Cs2NaBiCl6 (Fm-3m) was studied in LDA, where its conventional cell volume (40 atoms) equals 1176 Å³.
MnSiB (Pnma) was studied in r2SCAN, where its conventional cell volume equals 113.9 Å³ and its number of formula units Z equals 4.
IrNi₂GeSi₂ (Pm) was studied in PET-OMat-S (machine-learned potential), where its conventional cell volume (12 atoms) equals 156.5 Å³.
Within PBEsol, MoAs (I4₁md) is found to have a conventional cell volume (Z = 4) of 127.3 Å³.
Within r²SCAN+U+rVV10, Mn(BF₄)₂ (C2/m) is found to have a conventional cell volume of 243.5 Å³ and a number of atoms in the cell of 22.
Within r²SCAN+U, KFeMo₂O₈ (C2/c) is found to have a conventional cell volume of 794.4 Å³, a number of atoms in the cell of 48 and a volume per atom of 16.55 Å³.
Within Tersoff (force field), GeSi₇ (R3m) is found to have a conventional cell volume (hexagonal axes, 24 atoms) of 488.0 Å³ and a volume per atom of 20.34 Å³.
Within r2SCAN, Rh₂PdPt (R3m) is found to have a conventional cell volume (hexagonal axes, Z = 3) of 173.4 Å³ and a volume per atom of 14.45 Å³.
Within GFN1-xTB (tight binding), PbSi3CGe3 (R3m) is found to have a conventional cell volume (hexagonal axes) of 509.2 Å³ and a number of formula units Z of 3.
Within PBEsol, Pb₃C₂Ge (Imm2) is found to have a conventional cell volume (Z = 2) of 267.1 Å³.
Ba3GeO (Pm-3m) was studied in MACE-MPA-0 (machine-learned potential), where its conventional cell volume (Z = 1) equals 157.2 Å³ and its volume per atom equals 31.43 Å³.
Within HSE06, CsRbPdS₂ (Imm2) is found to have a conventional cell volume of 281.4 Å³ and a number of formula units Z of 2.
Within PBE, Li₂SrTaNbO₇ (Cmmm) is found to have a conventional cell volume of 584.6 Å³ and a number of atoms in the cell of 48.
Pd6Ga (R-3) was studied in PBEsol, where its conventional cell volume (hexagonal axes) equals 306.2 Å³ and its number of formula units Z equals 3.
Within r²SCAN+rVV10, BiSiTe3 (R-3) is found to have a conventional cell volume (hexagonal axes) of 1009 Å³ and a number of formula units Z of 6.
ZrNbO₄ (I4₁md) was studied in r2SCAN, where its conventional cell volume equals 297.6 Å³, its number of atoms in the cell equals 24 and its volume per atom equals 12.40 Å³.
Within BEEF-vdW, CaPd4O8 (R-3m) is found to have a conventional cell volume (hexagonal axes, Z = 3) of 572.8 Å³ and a volume per atom of 14.69 Å³.
Within r2SCAN, CsMn₄AsS₃ (I4mm) is found to have a conventional cell volume of 414.7 Å³ and a number of atoms in the cell of 18.
La₂AuSi₂ (C2/m) was studied in PET-OMAD-S (machine-learned potential), where its conventional cell volume (20 atoms) equals 464.4 Å³.
IrSn₂Si (P2₁/c) was studied in r2SCAN, where its conventional cell volume equals 326.4 Å³, its number of atoms in the cell equals 16 and its volume per atom equals 20.40 Å³.
B2 CsAu was studied in PET-MAD-S 1.6 (machine-learned potential), where its conventional cell volume (Z = 1) equals 77.05 Å³.
Within HSE06, Ba₂ZrHfO₆ (P4/mmm) is found to have a conventional cell volume of 145.6 Å³ and a number of formula units Z of 1.
Within optB86b-vdW, LaYRhGe (Amm2) is found to have a conventional cell volume of 187.4 Å³, a number of formula units Z of 2 and a volume per atom of 23.42 Å³.
Within MACE-MPA-0 (machine-learned potential), SiGe₃C₂O₂S₂ (P1) is found to have a conventional cell volume of 173.2 Å³ and a number of formula units Z of 1.
CuInGeS₄ (I-4) was studied in r2SCAN, where its conventional cell volume (14 atoms) equals 312.1 Å³.
Ta₃Ru (P4/mmm) was studied in MACE-MPA-0 (machine-learned potential), where its conventional cell volume equals 68.28 Å³ and its number of formula units Z equals 1.
Within r2SCAN, TmMoO₄Br (C2/m) is found to have a conventional cell volume (Z = 4) of 478.5 Å³.
Mn₅Co (Cmmm) was studied in PBEsol (remark: doubtful), where its conventional cell volume (12 atoms) equals 127.0 Å³ and its volume per atom equals 10.58 Å³.
Within HSE06+D3, BiNSe₂F₆ (Cmmm) (remark: doubtful: two programs disagree under rev-vdW-DF2) is found to have a conventional cell volume of 399.8 Å³, a number of formula units Z of 2 and a volume per atom of 19.99 Å³.
Ho₅S₄ (R-3m) was studied in r2SCAN, where its conventional cell volume (hexagonal axes) equals 597.5 Å³, its number of atoms in the cell equals 27 and its volume per atom equals 22.13 Å³.
Within SevenNet-l3i5 (machine-learned potential), brownmillerite Sr2In2O5 (Ima2) is found to have a conventional cell volume of 581.9 Å³ and a number of atoms in the cell of 36.
Within PBEsol, Zn₃Al (Pm-3m) is found to have a conventional cell volume of 59.21 Å³ and a number of formula units Z of 1.